Computed values

Crystal, Symmetry, Functional, Result
monoclinic CsOsO₃N, "C2/m, no. 12", DFT-PBE, unit cell volume 549.4 Å³; number of atoms in the cell 24; volume per atom 22.89 Å³
B2 NiAl, -, DFT (LDA), cell volume (Z = 1) 22.85 Å³
tetragonal YCo₄Ge₆, "I-42m, no. 121", DFT-PBE, cell volume V 340.3 Å³; number of atoms in the cell 22
hexagonal YZnSn, "P6₃/mmc, no. 194", DFT-PBEsol, volume of the unit cell 130.3 Å³; number of formula units Z 2
MgYAu2Cd2, P-3m1, PET-MAD-S 1.6 (machine-learned potential), conventional cell volume (Z = 1) 126.2 Å³
polydymite (Ni₃S₄), -, rVV10, unit cell volume 870.2 Å³; number of formula units Z 8; volume per atom 15.54 Å³
cubic Sc₃BBi, "Pm-3m, no. 221", DFT (r2SCAN), unit cell volume (5 atoms) 102.2 Å³
rhombohedral Ni₂CoMnO₆, "R3, no. 146", r2SCAN+U, "conventional cell volume (hexagonal axes, 30 atoms) 280.2 Å³"
FeIn36Te18Se17, P3m1, r2SCAN+rVV10, unit cell volume (Z = 1) 2287 Å³
monoclinic ZrSnS₄, "C2/m, no. 12", r2SCAN+D3(BJ), conventional cell volume (12 atoms) 276.8 Å³; volume per atom 23.06 Å³
ZrNb2Se4Te2, P3m1, HSE06+D3(BJ), conventional cell volume (Z = 1) 199.8 Å³; volume per atom 22.20 Å³
NbRhCo2, P4/mmm, DFT (LDA), volume of the unit cell (4 atoms) 48.79 Å³